We ran r2SCAN meta-GGA on LaRh2Si2 [I4/mmm] and found that its G is 82.8 GPa, its E is 205 GPa, its Poisson's ratio is 0.24, its crystallographic density D$_{x}$ is 7.55 g/cm^3, its bulk modulus B is 125 GPa and its Ranganathan–Ostoja-Starzewski anisotropy index is 0.76.